Task: estimate the PET-OMat-S (machine-learned potential) result for Au5Ag6Zn [Immm].
Answer: cell volume 421.9 Å³ and number of formula units Z 2

Task: estimate the PBEsol result for SrAgZnSi2 [I-4m2].
Answer: cell volume 189.6 Å³ and number of formula units Z 2

Task: estimate the HISS+SOC result for Hg<sub>2</sub>Mg<sub>3</sub>S<sub>6</sub>Zn [P3m1].
Answer: cell volume (Z = 1) 275.0 Å³ and volume per atom 22.91 Å³

Task: estimate the HISS+SOC result for AlLaZn<sub>3</sub> [I4mm].
Answer: cell volume 200.6 Å³ and number of atoms in the cell 10